First-principles data

Sr6IrRhC6P4N2 (Pm, No. 6) | DFT (r2SCAN) | conventional cell volume: 434.1 Å³ | number of formula units Z: 1
ScZrNiRu (Pmmm, No. 47) | DFT (r2SCAN) | conventional cell volume (Z = 1): 65.80 Å³
BaFe2SnO6 (P4/mmm, No. 123) | rigid-ion Morse (force field) | conventional cell volume: 117.6 Å³ | number of atoms in the cell: 10
ordered In0.5Ga0.5P0.25Sb0.75 (P3m1, No. 156) | DFT (r2SCAN) | conventional cell volume (8 atoms): 238.2 Å³
In2AlSb3 (C222, No. 21) | DFT (LDA) | conventional cell volume (24 atoms): 766.9 Å³
cubic CaVO3 (Pm-3m, No. 221) | DFT (r2SCAN) | conventional cell volume (5 atoms): 54.01 Å³
TaI4 (tantalum tetraiodide) (Cmc21, No. 36) | r²SCAN+rVV10 | conventional cell volume (40 atoms): 1455 Å³
TiTa5C6 (P-3m1) | DFT (r2SCAN) | conventional cell volume (Z = 1): 131.5 Å³
rhombohedral selenium (R-3, No. 148) | vdW-DF3-opt2 | conventional cell volume (hexagonal axes, 18 atoms): 467.5 Å³
ZnZr4In5 (P4/mmm, No. 123) | DFT (PBEsol) | conventional cell volume (10 atoms): 208.8 Å³
Tl2BiSbS4 (Cm, No. 8) | DFT (r2SCAN) | conventional cell volume (Z = 4): 874.6 Å³
MgCdCu4O6 (Pmm2, No. 25) | DFT (r2SCAN) | conventional cell volume: 129.2 Å³ | number of formula units Z: 1 | volume per atom: 10.77 Å³
Cu18Zn2O15 (C2) | r²SCAN+rVV10 | conventional cell volume (Z = 4): 1656 Å³
MnAl (manganese aluminum) (Pm-3m, No. 221) | DFT (PBEsol) | conventional cell volume: 24.75 Å³ | number of atoms in the cell: 2
Zn3Cd3SSe5 (P3m1) | DFT (r2SCAN) | conventional cell volume: 302.1 Å³ | number of formula units Z: 1
Co12Pt17 (I-43m, No. 217) | DFT (r2SCAN) | conventional cell volume (Z = 2): 796.3 Å³
Cs3Nd2BiSe6 (C2/m, No. 12) | r²SCAN+rVV10 | conventional cell volume: 815.3 Å³ | number of atoms in the cell: 24
ordered KI0.25Cl0.25Br0.5 (I-4, No. 82) | PET-OMat-S (machine-learned potential) | conventional cell volume (16 atoms): 836.0 Å³ | volume per atom: 52.25 Å³
NaBaMoN3 (C2/c, No. 15) | DFT (r2SCAN) | conventional cell volume (24 atoms): 367.9 Å³
NbSn (I4/mmm, No. 139) | DFT (r2SCAN) | conventional cell volume (8 atoms): 180.6 Å³
Mg3ZrZn4 (P4/mmm, No. 123) | DFT (r2SCAN) | conventional cell volume (Z = 1): 139.0 Å³
ZnTa2O6 (zinc tantalate) (Imm2, No. 44) | MACE-MPA-0 (machine-learned potential) | conventional cell volume: 224.4 Å³ | number of atoms in the cell: 18
In3NAs2 (P3m1, No. 156) | DFT (PBEsol) | conventional cell volume (12 atoms): 282.8 Å³ | volume per atom: 23.57 Å³
Li3Pd3Al2 (R3m, No. 160) | DFT (r2SCAN) | conventional cell volume (hexagonal axes): 327.8 Å³ | number of atoms in the cell: 24
Pt5Cu (P-6m2, No. 187) | SevenNet-0 (machine-learned potential) | conventional cell volume (Z = 1): 90.98 Å³
MgO (magnesium oxide) (Cmc21, No. 36) | PET-OMat-S (machine-learned potential) | conventional cell volume (Z = 4): 97.65 Å³
LaGa4 (I4/mmm, No. 139) | DFT (r2SCAN) | conventional cell volume: 204.7 Å³ | number of formula units Z: 2
LiCaC2N (P1, No. 1) | DFT (PBEsol) | conventional cell volume: 120.6 Å³ | number of atoms in the cell: 10 | volume per atom: 12.06 Å³
Ca3MoO5 (P21/c, No. 14) | DFT (r2SCAN) | conventional cell volume (Z = 4): 467.6 Å³ | volume per atom: 12.99 Å³
DyFeBr (R-3m, No. 166) | DFT (r2SCAN) | conventional cell volume (hexagonal axes, 18 atoms): 437.8 Å³
Ni4ZnAl3 (P4/mmm, No. 123) | SevenNet-0 (machine-learned potential) | conventional cell volume (Z = 1): 96.80 Å³
HfNb2TaC4 (P2/m, No. 10) | DFT (r2SCAN) | conventional cell volume (Z = 1): 91.86 Å³